Calculated properties

## Eu2NH2 (space group No. 164)
r2SCAN results
cell volume V: 74.35 Å³
number of atoms in the cell: 5
volume per atom: 14.87 Å³